Ca₆Au₂N₃Cl (P3̄m1, #164); r²SCAN shifted to the HSE06 gap; n_⊥c (λ = 589 nm): 3.70; index of refraction for c-polarized light (589 nm): 3.21
lucabindiite (KAs₄O₆Cl); r²SCAN+rVV10 shifted to the HSE06 gap; n_⊥c (λ = 589 nm): 1.99; index of refraction for c-polarized light (589 nm): 1.83